Calculated properties

HSE06 predicts that a (101̄4)-oriented YKO₂ surface (No. 166) (O-terminated, with KY beneath, from the bulk band edges) has a surface EA of -0.64 eV.
r2SCAN predicts that a (110)-oriented Al₄CON₂ surface (No. 121) (Al₂CO-terminated, with Al₂N₂ beneath, from the bulk band edges) has a surface EA of 3.44 eV.
HSE06 predicts that a (001)-oriented BiNdBa₂O₆ surface (No. 12) (terminated by a half-occupied layer of Bi, with 2 O beneath, from the bulk band edges) (remark: 4f levels left out) has a surface EA of 1.65 eV.
r2SCAN+D3(BJ)-ATM predicts that a (101̄1)-oriented Ir₂CaO₆ surface (No. 162) (13.2-Å-thick slab) (remark: doubtful) has a surface EA of 5.28 eV.